Computed values

Compound & Symmetry & Functional & Electron mass m* in the basal (ab) plane [mₑ] & Electron effective mass along the c axis [mₑ] \\
\hline
KAuC2 & P4/mmm & DFT-r2SCAN & 0.70 & 0.24 \\